Computed values

Compound; Symmetry; Method; Result
KPPt2; No. 129; r²SCAN; unit cell volume (8 atoms) 182.9 Å³
Ir2Pt2AlAs; P4mm; PET-MAD-S 1.6 (machine-learned potential); "unit cell volume 93.42 Å³; number of atoms in the cell 6"
FeMnNi6; No. 123; PBEsol; unit cell volume (Z = 1) 85.84 Å³
Al2Sn3SiO11; P1; HSE06+D3(BJ); "unit cell volume 240.1 Å³; number of atoms in the cell 17"
YLu3Cu4C4; I-42m; HSE06; "unit cell volume (24 atoms) 367.8 Å³; volume per atom 15.33 Å³"
CuNiO6Te2; No. 14; r²SCAN; "unit cell volume 237.6 Å³; number of atoms in the cell 20; volume per atom 11.88 Å³"
Te3SeO8; Pm; HSE06+D3; unit cell volume (12 atoms) 184.6 Å³
Cu3Se4; Amm2; r²SCAN+rVV10; "unit cell volume 282.9 Å³; number of formula units Z 2"
Ni3RhZr8; No. 89; PBEsol; unit cell volume (12 atoms) 216.7 Å³
In4GaAlN6; P3; GFN1-xTB (tight binding); unit cell volume (Z = 1) 187.5 Å³
anti-NiAs-type niobium nitride; -; LDA; unit cell volume (4 atoms) 41.86 Å³
CoNi2Ru; No. 6; PET-OMat-S (machine-learned potential); unit cell volume (12 atoms) 139.3 Å³
AlAsGa2N2; No. 156; PBEsol; "unit cell volume (Z = 1) 85.13 Å³; volume per atom 14.19 Å³"
GeMoSi; No. 129; r²SCAN; unit cell volume (6 atoms) 89.94 Å³
CuGa3Zr2; No. 8; r²SCAN; unit cell volume (12 atoms) 201.7 Å³
germanium dioxide (GeO2); No. 119; HISS; "unit cell volume 424.8 Å³; number of formula units Z 8"